compound	symmetry	functional	energy to release solid Se [eV per Se atom]
TlScSe2	#166	r²SCAN+rVV10	1.77